{"formula": "boron monoxide (BO)", "sg": "Pnnm", "xc": "r²SCAN+rVV10", "total spin moment [μB/formula unit]": 0.00}
{"formula": "FeNiMn2O6", "sg": "R3", "xc": "SCAN", "remark": "not the ground state", "total spin moment [μB/formula unit]": 12.0}
{"formula": "HfNbTi2O8", "sg": "Cmmm", "xc": "HISS", "remark": "another spin order may be lower", "total spin moment [μB/formula unit]": 1.00}
{"formula": "Au2Ge3Si2", "sg": "Pmma", "xc": "DFT-r2SCAN", "total spin moment [μB/formula unit]": 0.00}
{"formula": "Ag2CoSnS4", "sg": "Fmm2", "xc": "HSEsol", "total spin moment [μB/formula unit]": 0.00}
{"formula": "Hg3AsSCl", "sg": "P3m1", "xc": "r²SCAN+rVV10", "total spin moment [μB/formula unit]": 0.00}
{"formula": "Ru2IrCo3Ni2", "sg": "Pmmm", "xc": "OFR2", "remark": "another spin order may be lower", "total spin moment [μB/formula unit]": 6.20}
{"formula": "NaBiO2", "sg": "Pm", "xc": "r²SCAN+rVV10", "total spin moment [μB/formula unit]": 0.00}